Calculated properties

According to GGA-PBE, Sr2VSi3 [Fddd] has a total spin moment of 0.00 μB/formula unit.
According to r²SCAN+rVV10, GaInLi$_2$S$_4$ [Pc] has a total spin moment of 0.00 μB/formula unit.
According to GGA-PBE, FeCo3 [Pm-3m] has a total spin moment of 7.4 μB/formula unit.
At the r²SCAN+rVV10 level, MgO$_2$S [P$\bar{1}$] shows a total spin moment of 0.00 μB/formula unit.
At the r²SCAN level, Li$_2$O [P6$_3$/mmc] shows a total spin moment of 0.00 μB/formula unit.
According to vdW-DF-cx, K$_2$Mn(SO$_4$)$_2$·2H$_2$O [P$\bar{1}$] (remark: in its own antiferromagnetic order) has a total spin moment of 0.00 μB/formula unit.
At the r²SCAN level, YFeC [Pnma] (remark: the magnetic order is undecided) shows a total spin moment of 0.00 μB/formula unit.
According to r²SCAN, CrN$_3$Zr$_2$ [Immm] (remark: another spin order may be lower) has a total spin moment of 2.65 μB/formula unit.
According to r²SCAN, Mn$_4$P$_4$Ta$_5$ [I4/m] has a total spin moment of 0.00 μB/formula unit.
According to r²SCAN+rVV10, Au2ZrOSe4 [P1] has a total spin moment of 0.00 μB/formula unit.
According to r²SCAN, HLaMg$_2$Si$_2$ [P4/mmm] has a total spin moment of 0.00 μB/formula unit.
At the r²SCAN level, Ag$_{25}$Bi$_3$O$_{18}$ [P$\bar{3}$] shows a total spin moment of 0.00 μB/formula unit.
According to optB86b-vdW, WAs2Te2 [P3m1] has a total spin moment of 0.00 μB/formula unit.
At the r²SCAN level, GaVZn [P4/nmm] shows a total spin moment of 0.00 μB/formula unit.
According to r²SCAN, MgNi$_6$Sb [Fm$\bar{3}$m] has a total spin moment of 1.24 μB/formula unit.
According to r²SCAN, AlHO$_4$Ti [Pm] has a total spin moment of 0.00 μB/formula unit.
According to HSEsol, Mg16Ge16Sb31N [P2] has a total spin moment of 0.00 μB/formula unit.
According to revTPSS, AlW$_4$ [I4/m] has a total spin moment of 0.00 μB/formula unit.
At the r²SCAN level, K$_3$O$_{12}$W$_4$ [P4/mmm] shows a total spin moment of 0.00 μB/formula unit.
According to r²SCAN, Ca$_{17}$O$_{27}$PbSr$_9$ [R3m] has a total spin moment of 0.00 μB/formula unit.
At the r²SCAN level, Fe2CoInN [P4/mmm] shows a total spin moment of 5.5 μB/formula unit.
According to HSE, LiNbO3-type MgO$_3$Sn has a total spin moment of 0.00 μB/formula unit.
According to GGA-PBEsol, FeLiO$_4$P [I$\bar{4}$] (remark: another spin order may be lower) has a total spin moment of 4.00 μB/formula unit.
According to r²SCAN, B$_6$VY$_2$ [P6/mmm] has a total spin moment of 0.00 μB/formula unit.